DFT results

Within r²SCAN, Cu$_3$Ge$_5$P$_6$ (I-43m, cubic) is found to have a unit cell volume (Z = 4) of 997.9 Å³ and a volume per atom of 17.82 Å³.
Within GGA-PBE, cubic perovskite CaSnO3 (Pm-3m) is found to have a unit-cell volume (Z = 1) of 66.74 Å³.
CdSnZn$_2$O$_4$ (Imm2, orthorhombic) was studied in rev-vdW-DF2, where its volume of the unit cell (Z = 2) equals 258.2 Å³.
Sn3Ge3N8 (C2) was studied in r²SCAN, where its cell volume V equals 365.1 Å³, its number of atoms in the cell equals 28 and its volume per atom equals 13.04 Å³.
Within MACE-MPA-0 (machine-learned potential), cubic BAs is found to have a cell volume V of 111.0 Å³ and a number of atoms in the cell of 8.
Within LDA, Sr$_2$MnReBi$_4$ (I-4m2, tetragonal) is found to have a unit cell volume of 426.2 Å³ and a number of atoms in the cell of 16.
Ge$_2$SnN$_4$ (Pm, monoclinic) was studied in GGA-PBEsol, where its cell volume equals 190.2 Å³, its number of atoms in the cell equals 14 and its volume per atom equals 13.58 Å³.
Within r²SCAN, Hf$_2$ZrNbN$_4$ (R-3m, rhombohedral) is found to have a unit-cell volume (hexagonal axes) of 276.4 Å³ and a number of atoms in the cell of 24.
Within GGA-PBEsol, RuPd$_2$Ni$_3$Si$_3$ (Amm2, orthorhombic) is found to have a volume of the conventional unit cell of 218.9 Å³ and a number of formula units Z of 2.
Within r2SCAN+U, Y$_2$W$_2$O$_7$ (C2/m, monoclinic) is found to have a volume of the conventional unit cell of 547.4 Å³ and a number of atoms in the cell of 44.
Within rVV10, SbAs$_3$O$_4$F$_4$ (P1, triclinic) is found to have a unit-cell volume of 201.9 Å³ and a number of atoms in the cell of 12.
thiospinel CuCr$_4$FeS$_8$ was studied in GGA-PBE, where its conventional cell volume (Z = 4) equals 963.5 Å³ and its volume per atom equals 17.21 Å³.